Computed values

Task: estimate the r²SCAN+rVV10 result for monoclinic Cs3RbPb2Sn2 (#5).
Answer: magnetic moment per formula unit 0.00 μB

Task: estimate the revTPSS result for α-LiErO2 (remark: other calculations of this phase find no net moment).
Answer: total magnetic moment per formula unit 3.0 μB

Task: estimate the rev-vdW-DF2 result for rhombohedral Sb2SiTe4 (#166).
Answer: total magnetic moment 0.00 μB/formula unit

Task: estimate the r²SCAN+rVV10 result for tetragonal SrAgSF (#129).
Answer: magnetic moment 0.00 μB/formula unit

Task: estimate the r2SCAN meta-GGA result for orthorhombic CaRhAl (#62).
Answer: total magnetic moment per formula unit 0.00 μB

Task: estimate the r²SCAN+SOC result for MnRu3Ga2 (P-3m1) (remark: another spin order may be lower).
Answer: total magnetic moment per formula unit 2.40 μB

Q: What does r²SCAN+rVV10 give for monoclinic Ca2Sn3O8 (#12)?
A: The total magnetic moment per formula unit is 0.00 μB.

Q: What does r²SCAN+D4 give for zinc blende HgSe?
A: The magnetic moment is 0.00 μB/formula unit.

Q: What does r2SCAN meta-GGA give for cubic ScZrPd2 (#225)?
A: The magnetic moment is 0.00 μB per formula unit.

Task: estimate the r2SCAN meta-GGA result for orthorhombic Cd3IBr5 (#31).
Answer: magnetic moment 0.00 μB/formula unit

Task: estimate the GGA-PBEsol result for tetragonal MnFe2B (#82).
Answer: total spin moment 0.46 μB per formula unit

Q: What does r²SCAN+rVV10 give for monoclinic BaPt2O4 (#12)?
A: The total magnetic moment is 0.00 μB/formula unit.

Task: estimate the r2SCAN meta-GGA result for YMnNiGe2 (P4/nmm).
Answer: net magnetic moment 0.00 μB/formula unit

Task: estimate the GGA-PBEsol result for rhombohedral EuNi4Sb2 (#166) (remark: another spin order may be lower).
Answer: net moment 6.94 μB/formula unit

Q: What does r2SCAN meta-GGA give for tetragonal TlFeBr2F (#139)?
A: The magnetic moment is 0.00 μB per formula unit.

Q: What does r2SCAN meta-GGA give for trigonal Hf2TiN3 (#164)?
A: The magnetic moment is 0.00 μB per formula unit.

Task: estimate the r2SCAN meta-GGA result for monoclinic Ti4Ta2C5 (#12).
Answer: net moment 0.00 μB/formula unit

Task: estimate the HSE06+D3 result for double perovskite Ca3TeO6.
Answer: total spin moment per formula unit 0.00 μB

Q: What does optB88-vdW give for FeRhPtAl (Pmmm) (remark: another spin order may be lower)?
A: The total magnetic moment is 3.80 μB per formula unit.

Q: What does r²SCAN+U give for monoclinic Ni2ZrO5 (#14) (remark: the magnetic order is undecided)?
A: The total spin moment per formula unit is 0.00 μB.

Q: What does r²SCAN+rVV10 give for C28H16N10NiS4 (I-4)?
A: The net moment is 2.00 μB/formula unit.

Q: What does r²SCAN+rVV10 give for rock salt BiSe?
A: The magnetic moment per formula unit is 0.00 μB.

Task: estimate the r²SCAN+rVV10 result for triclinic C16H28N2NiO8 (#2).
Answer: net magnetic moment 2.00 μB/formula unit

Task: estimate the PBEsol+SOC result for tetragonal GdInAl3 (#107) (remark: not the ground state).
Answer: total magnetic moment per formula unit 6.92 μB

Q: What does r²SCAN+rVV10 give for LuAP (LuAlO3)?
A: The net magnetic moment is 0.00 μB per formula unit.

Q: What does GGA-PBEsol give for PON (I212121)?
A: The net moment per formula unit is 0.00 μB.

Task: estimate the r²SCAN+rVV10 result for Ca3AsN (Pnma).
Answer: total spin moment 0.00 μB per formula unit

Q: What does r2SCAN meta-GGA give for Na2PdAu3 (R-3m)?
A: The net moment is 0.00 μB/formula unit.

Q: What does r2SCAN meta-GGA give for monoclinic PuSb3 (#12)?
A: The total magnetic moment per formula unit is 0.00 μB.

Q: What does r2SCAN meta-GGA give for monoclinic La2TiO5 (#11)?
A: The magnetic moment is 0.00 μB per formula unit.

Q: What does PBE0 give for rhombohedral Au2RuBr6 (#148) (remark: another spin order may be lower)?
A: The magnetic moment per formula unit is 2.00 μB.

Task: estimate the r2SCAN meta-GGA result for orthorhombic Y4Au3Ge (#25).
Answer: net moment 0.00 μB/formula unit